Calculated properties

We ran DFT (PBEsol) on Ta$_{3}$W$_{5}$ (Im$\bar{3}$m) and found that its lowest Γ-point phonon frequency excluding acoustic modes (imaginary reported as negative) is 142.2 cm^-1, its linear CTE α$_{avg}$ (300 K) is 4.979 ppm/°C, its thermodynamic Grüneisen parameter γ$_{th}$ at 300 K is 1.710, its isobaric heat capacity at 300 K is 194.08 J/(mol K) and its absolute entropy at 298.15 K is 268.72 J/(mol K).
When Y$_{4}$AuGa$_{12}$ (Im$\bar{3}$m) (temperature: 1360, phases: both) is calculated with r2SCAN meta-GGA, the enthalpy of fusion at 1360 K from ab initio molecular dynamics is 298 kJ/mol, the DFT-MD volume difference at 1360 K (melt minus crystal, relative to the crystal) is 8.2 %, the ρ$_{melt}$ at T = 1360 K from ab initio MD is 6.04 g/cc, the atomic diffusivity D$_{avg}$ (melt, 1360 K, AIMD) is 2.7 10⁻⁵ cm²/s, the electronic density of states at the Fermi level of the liquid at 1360 K from ab initio molecular dynamics is 0.47 per eV and atom and the crystal volume V at T = 1360 K from ab initio MD is 20.76 Å³ per atom.
We ran PET-OMAD-S (machine-learned potential) on half-Heusler LuPtBi (F$\bar{4}$3m) and found that its lowest Γ-point phonon frequency excluding acoustic modes (imaginary reported as negative) is 119.1 cm^-1, its linear CTE α$_{avg}$ (300 K) is 12.64 ppm/°C, its thermodynamic Grüneisen parameter γ$_{th}$ at 300 K is 2.240, its isobaric heat capacity at 300 K is 75.18 J/(mol K) and its absolute entropy at 298.15 K is 134.46 J/(mol K).
When Nb$_{2}$RuIr$_{5}$ (Pbam) is calculated with r2SCAN meta-GGA, the formation energy relative to the convex hull is 0.0 meV atom⁻¹, the cohesive energy per atom is 7.46 eV/atom, the electronic DOS g(E$_{F}$) is 0.48 per eV per atom, the bare linear specific-heat coefficient γ$_{b}$ is 8.96 mJ/(mol K²), the crystal density is 17.55 g/cc and the heat of formation with spin-orbit effects included is -0.613 eV/atom.
We ran r²SCAN+rVV10 on VTeS (C2/m) and found that its formation energy relative to the convex hull is 105 meV atom⁻¹, its cohesive energy per atom is 4.31 eV/atom, its electronic DOS g(E$_{F}$) is 0.40 per eV per atom, its bare linear specific-heat coefficient γ$_{b}$ is 2.85 mJ/(mol K²), its crystal density is 5.37 g/cc and its heat of formation with spin-orbit effects included is -0.803 eV/atom.
We ran r2SCAN meta-GGA on CrRh$_{9}$Pt$_{2}$ (P4/mmm) and found that its formation energy relative to the convex hull is 34 meV atom⁻¹, its cohesive energy per atom is 5.39 eV/atom, its electronic DOS g(E$_{F}$) is 1.20 per eV per atom, its bare linear specific-heat coefficient γ$_{b}$ is 33.8 mJ/(mol K²), its crystal density is 13.61 g/cc and its heat of formation with spin-orbit effects included is -0.074 eV/atom.
When Cr$_{2}$NiRu (P4/mmm) is calculated with r2SCAN meta-GGA, the formation energy relative to the convex hull is 90 meV atom⁻¹, the cohesive energy per atom is 4.39 eV/atom, the electronic DOS g(E$_{F}$) is 1.08 per eV per atom, the bare linear specific-heat coefficient γ$_{b}$ is 10.16 mJ/(mol K²) and the crystal density is 8.85 g/cc.
We ran r2SCAN meta-GGA on Zn-substituted FeSn (4 of 12 Sn sites) and found that its relative formation volume ΔV$_{f}$/V$_{elements}$ is -1.85 %, its formation energy relative to the pure elements is 0.0361 eV/atom and its formation energy relative to competing phases is 0.037 eV/atom.
When La2PdGa (P4/mmm) is calculated with PBEsol+DMFT, the Sommerfeld coefficient γ is 5.480 mJ/(mol K²).
We ran r2SCAN meta-GGA on HfNiP (P$\bar{6}$m2) and found that its formation energy relative to the convex hull is 0.0 meV atom⁻¹, its cohesive energy per atom is 5.96 eV/atom, its electronic DOS g(E$_{F}$) is 0.54 per eV per atom, its bare linear specific-heat coefficient γ$_{b}$ is 3.84 mJ/(mol K²), its crystal density is 10.36 g/cc and its heat of formation with spin-orbit effects included is -1.157 eV/atom.
We ran r2SCAN meta-GGA on ScNi$_{2}$IrB (P4/mmm) and found that its formation energy relative to the convex hull is 99 meV atom⁻¹, its cohesive energy per atom is 5.89 eV/atom, its electronic DOS g(E$_{F}$) is 0.41 per eV per atom, its bare linear specific-heat coefficient γ$_{b}$ is 4.80 mJ/(mol K²), its crystal density is 9.68 g/cc and its heat of formation with spin-orbit effects included is -0.554 eV/atom.
When Rb$_{3}$K$_{2}$As$_{4}$ (C2/m) is calculated with r²SCAN+rVV10, the formation energy relative to the convex hull is 3 meV atom⁻¹, the cohesive energy per atom is 2.41 eV/atom, the electronic DOS g(E$_{F}$) is 0.24 per eV per atom, the bare linear specific-heat coefficient γ$_{b}$ is 5.22 mJ/(mol K²) and the crystal density is 3.47 g/cc.
We ran PET-OMat, by thermodynamic integration on Ba$_{2}$NdRuO$_{6}$ (C2/m) and found that its melting point predicted by a universal machine-learning interatomic potential is 1429 K, its heat of fusion by a universal potential is 183 kJ/mol and its ΔV$_{fus}$/V from a universal MLIP is 33.3 %.
We ran r2SCAN meta-GGA on Ca$_{2}$BeGe$_{2}$O$_{7}$ (P$\bar{4}$2$_{1}$m) and found that its C$_{V}$ at 50 K is 32 J/(mol K), its C$_{V}$ at 100 K is 88 J/(mol K), its C$_{V}$ at 200 K is 166 J/(mol K), its C$_{V}$ at 298 K is 214 J/(mol K), its C$_{V}$ at 600 K is 270 J/(mol K) and its C$_{V}$ at 1000 K is 288 J/(mol K).
When Hf$_{3}$CoIr$_{2}$ (Cmmm) is calculated with r2SCAN meta-GGA, the formation energy relative to the convex hull is 33 meV atom⁻¹, the cohesive energy per atom is 7.16 eV/atom, the electronic DOS g(E$_{F}$) is 0.43 per eV per atom, the bare linear specific-heat coefficient γ$_{b}$ is 6.06 mJ/(mol K²), the crystal density is 15.96 g/cc and the heat of formation with spin-orbit effects included is -0.819 eV/atom.
When BaMg$_{3}$Al$_{2}$ (C2/m) is calculated with r2SCAN meta-GGA, the formation energy relative to the convex hull is 35 meV atom⁻¹, the cohesive energy per atom is 2.52 eV/atom, the electronic DOS g(E$_{F}$) is 0.47 per eV per atom, the bare linear specific-heat coefficient γ$_{b}$ is 6.60 mJ/(mol K²) and the crystal density is 2.70 g/cc.